Calculated properties

With a learned potential, quasi-harmonic to first order, at constant pressure, on a structure that the potential relaxed and DFT didn't, we obtain for Rh6Mg5Sb6 (space group Im-3m, No. 229) a heat capacity at constant pressure at 300 K by a learned potential of 411 J/(mol K).
Calculations on Co4Cu3CaO12 (space group Im-3, No. 204) with a learned potential, quasi-harmonic to first order, at constant pressure, on a structure that the potential relaxed and DFT didn't yield a heat capacity at constant pressure at 300 K by a learned potential of 364 J/(mol K).
With a learned potential, quasi-harmonic to first order, at constant pressure, on a structure that the potential relaxed and DFT didn't, we obtain for Hg2Rh5MgB2 (space group P4/mbm, No. 127) a heat capacity at constant pressure at 300 K by a learned potential of 229 J/(mol K).
With a learned potential, quasi-harmonic to first order, at constant pressure, on a structure that the potential relaxed and DFT didn't, we obtain for Ca4Ni7Ge6 (space group Im-3m) a heat capacity at constant pressure at 300 K by a learned potential of 408 J/(mol K).
Calculations on rock-salt barium selenide (BaSe) (space group Fm-3m, No. 225) with a learned potential, quasi-harmonic to first order, at constant pressure, on a structure that the potential relaxed and DFT didn't yield a heat capacity at constant pressure at 300 K by a learned potential of 49.6 J/(mol K).
With a learned potential, quasi-harmonic to first order, at constant pressure, on a structure that the potential relaxed and DFT didn't, we obtain for PtRhRe (space group Pnma, No. 62) a heat capacity at constant pressure at 300 K by a learned potential of 72.3 J/(mol K).
Calculations on Nd2Si2O7 (space group C2/m) with PET-OMat, quasi-harmonic to first order, at constant pressure (on a structure that the potential relaxed and DFT didn't) yield a heat capacity at constant pressure at 300 K by a learned potential of 197 J/(mol K).
With PET-MAD, quasi-harmonic to first order, at constant pressure (on a structure that the potential relaxed and DFT didn't), we obtain for cadmium cyanamide (CdCN2) (space group R-3m, No. 166) a heat capacity at constant pressure at 300 K by a learned potential of 70.8 J/(mol K).